DFT results

1. Mg3LuTi2N3O3 [C2/m]: r2SCAN volume 10 Å³/atom
2. La6Ir3Ge [P2_1/m]: r2SCAN volume 30 Å³/atom
3. Ca2Bi2O5 [P2_1/c]: r2SCAN volume 16 Å³/atom
4. Ag2GeTe3 [Imm2]: r2SCAN+rVV10 volume 31 Å³/atom